[PBEsol] GaNaAs [C2/m], P = 3 GPa: lowest q = 0 optical phonon frequency ν_opt (minus sign if imaginary) = 77.50 1/cm
[r2SCAN] SrMg3Ag2 [C2/m]: Fermi-level density of states = 0.42 per eV per atom
[r2SCAN + SOC] Ag2Ba2AsP [P-6m2], CB electrons (remark: The undoped crystal's own electrons and holes change the coefficient by 10 μV/K or more up to 10¹⁹ per cm³ at 600 K and up to 10¹⁹ at 900 K, and the second set's often at heavier doping and lower temperature too. Those values, of which some even have their sign reversed, hang on the gap, and on giving electrons and holes the same relaxation time. r2SCAN usually makes a gap too narrow. HSE06 gives these bands a gap of 0.74 eV): Seebeck coefficient (1e+18 cm⁻³ doping, 900 K) = 81 μV/K, Seebeck coefficient (1e+19 cm⁻³ doping, 900 K) = -172 μV/K, Seebeck coefficient (1e+20 cm⁻³ doping, 900 K) = -335 μV/K, Seebeck coefficient (1e+21 cm⁻³ doping, 900 K) = -165 μV/K
[r2SCAN] ThGeO4 [I41/amd], (101) surface, ending in Th over 2 O: specific surface energy = 1.3 J/m²
[r2SCAN] Ga2B3NP4 [R3m]: E_form = 0.0 eV/atom
[r2SCAN+SOC] Pb2CaTe3 [P-3m1] (remark: doubtful: it includes the strain energy of another functional's geometry): E_form = -0.9 eV/atom
[PBEsol] PbHgS2 [Cm]: computed band gap = 1.0 eV
[PBEsol] NaLiS2 [P-6m2]: atomic volume = 20 Å3/atom
[r2SCAN] Ca2Pd2Cu [Fdd2]: intraband plasma frequency = 3.55 eV, vF,rms = 5.33 ×10⁵ m/s, ρ0λ product = 21.7 ×10⁻¹⁶ Ω m², minimum plasma frequency = 2.98 eV, Drude plasma energy (maximum over directions) = 3.89 eV, figure of merit ρλ along the optimal transport axis = 17.8 ×10⁻¹⁶ Ω m²
[r2SCAN+U] V2NbBaO8 [C2/m]: spontaneous magnetization = 0.060 T, degree of spin polarisation at the Fermi energy = 99 %
[r2SCAN shifted to the HSE06 gap + SOC] ThPoO [P4/nmm]: long-wavelength refractive index = 3.23, high-frequency dielectric constant = 10.5, RI at 589 nm = 3.62, optical anisotropy Δn in the long-wavelength limit = 0.568, birefringence (λ = 589 nm) = 0.322, lowest photon energy with direct absorption coefficient α_dir ≥ 1 μm⁻¹ = 0.63 eV
[r2SCAN+rVV10] InCs3Sb2 [Ibam]: Sb NQCC (absolute value) = 345 MHz, position of the highest-frequency peak in the antimony NQR spectrum = 103 MHz
[r2SCAN] Zn2RhBa [Cmcm]: Ba 5d projected DOS at the Fermi level (states/eV per Ba atom) = 0.95, Rh 4d projected DOS at the Fermi level (states/eV per Rh atom) = 0.57, Zn 3d projected DOS at the Fermi level (states/eV per Zn atom) = 0.014
[r2SCAN] CuFe4Nb2Ti3As5 [I-4m2]: E_form = -0.5 eV/atom
[r2SCAN+rVV10] ordered InSb0.5As0.5 [I-42d]: bulk modulus B = 52.0 GPa
[GW (G0W0@r2SCAN)] GeO [Pca21]: computed minimum vertical gap between the valence and conduction bands = 3.40 eV, spectral weight of the quasiparticle peak at the VBM = 0.78, Z(CBM) = 0.80, bandgap calculated with spin–orbit coupling (SOC) = 3.32 eV, computed minimum direct band gap with spin-orbit coupling = 3.39 eV